CsPbI2Br perovskite (space group P4/mmm, #123); DFT-PBEsol; conventional cell volume: 230.4 Å³; number of atoms in the cell: 5